Task: estimate the HSE06 + spin-orbit coupling result for holes in CaMg2SbAs (space group P3m1).
Answer: thermoelectric power at 900 K and a carrier density of 1e+18 cm⁻³ 590 μV/K, thermoelectric power at 900 K and a carrier density of 1e+19 cm⁻³ 395 μV/K, thermoelectric power at 900 K and a carrier density of 1e+20 cm⁻³ 210 μV/K and thermoelectric power at 900 K and a carrier density of 1e+21 cm⁻³ 77 μV/K